Simulation summary

formula  symmetry  system  theory  remark  result
CoGa3  P42/mnm  on the r2SCAN structure  RPA  -  cohesion energy 3.35 eV per atom
trigonal Fe7Ni2  #164  -  PET-OMat-S (machine-learned potential)  -  shear modulus (VRH average) 65.23 GPa; Hill-averaged Young's modulus 172.1 GPa; C11 279.1 GPa; C12 114.2 GPa; C13 85.64 GPa; C33 297.6 GPa
monoclinic PbReO4Cl  #12  -  r2SCAN+rVV10  -  calculated smallest valence-to-conduction band separation at the same k-point 3.35 eV; calculated band gap with SOC 3.11 eV
hexagonal CaCdSn  #194  -  r2SCAN meta-GGA  -  volume 27.2 A^3/atom
orthorhombic-II hafnium(IV) oxide  -  interstitial Li  r2SCAN with HSE06 band edges  -  (+/0) CTL above the VBM 4.96 eV; (+/0) CTL below the CBM 0.02 eV
triclinic Ga7Ta8TcF48  #1  -  r2SCAN meta-GGA  the magnetic order is undecided  total magnetic moment per atom 0.06 μB/atom
tetragonal Co4Ni4Pt5  #87  -  r2SCAN meta-GGA  -  ⟨q_Bader⟩(Co) 0.50 e; ⟨q_Bader⟩(Ni) 0.14 e; ⟨q_Bader⟩(Pt) -0.51 e
rhombohedral Hf3Ta3Sn2  #155  -  HSEsol  -  calculated VBM–CBM gap 0.00 eV